NbNi4P16 in No. 15 by r2SCAN+rVV10 => volume of the unit cell 1230 Å³, number of atoms in the cell 84, volume per atom 14.64 Å³